{"formula": "intermetallic Mn4Fe2Ga3", "sg": "C2/m", "xc": "r²SCAN", "modulus of rigidity [GPa]": 57, "Young modulus [GPa]": 146}
{"formula": "iron digermanide", "sg": "C2/m", "xc": "r²SCAN", "C44 [GPa]": 112, "C55 [GPa]": 75.5, "C66 [GPa]": 80.6, "C15 [GPa]": 9.7, "C25 [GPa]": 19.5, "C35 [GPa]": 0.1}
{"formula": "silver magnesium gallium selenide AgMgGaSe3", "sg": "Cm", "case": "selenium-site fluorine (F_Se), site 2a at 0.5 0 0.72, in the growth that favours it most", "xc": "r2SCAN+rVV10 with HSE06 band edges", "defect formation energy of the +1 charge state for EF at the valence band edge [eV]": 1.16, "defect formation energy of the -1 charge state for EF at the valence band edge [eV]": 3.00}
{"formula": "KLiO", "sg": "Cmce", "case": "holes", "xc": "r2SCAN + SOC", "300 K Seebeck coefficient when doped to 1e+18 carriers per cubic centimeter [μV K⁻¹]": 815, "300 K Seebeck coefficient when doped to 1e+19 carriers per cubic centimeter [μV K⁻¹]": 617, "300 K Seebeck coefficient when doped to 1e+20 carriers per cubic centimeter [μV K⁻¹]": 418, "300 K Seebeck coefficient when doped to 1e+21 carriers per cubic centimeter [μV K⁻¹]": 220}